DFT results

crystal	symmetry	theory	remark	magnetization M [μB per atom]
Sc4Mg3Rh	P4/mmm, #123	DFT-r2SCAN	-	0.0
LiMgCrO4	Cmcm	r²SCAN+U	-	0.0
Cu3Mn4O12	Im-3, #204	r²SCAN+U	-	0.0
BAsO3	P212121	HSE06+D3	-	0.0
Li8Hg	I4/mmm	DFT-r2SCAN	-	0.0
Na2PuSnSe4	P2/m, #10	r²SCAN+rVV10	-	0.0
Ru2Sb2O7	Fd-3m	DFT-r2SCAN	-	0.0
PdIn6Sn2	Amm2, #38	r²SCAN+rVV10	-	0.0
Ga3Te2Se	Cmcm	r²SCAN+rVV10	-	0.0
Nb2MoIrO8	Imm2, #44	MS1	-	0.1
PuAl2	Fd-3m	PBEsol+SOC	not the ground state	1.7
CaEu(OH)2I2	Cm	DFT-r2SCAN	-	0.9